Simulation summary

compound, theory, remark, calculated slab band-gap energy [eV]
"amorphous SiO2/largely crystalline HfO2 with an oxide layer of Ti, at 3.6×10¹⁴ cations/cm²", r2SCAN with HSE06's opening, a learned potential made the glass; this method failed its lab check, 4.340
amorphous SiO₂/largely crystalline HfO₂ carrying 10.9×10¹⁴ cations/cm² of In oxide as a layer, r2SCAN with HSE06's opening, a learned potential made the glass; this method failed its lab check, 3.546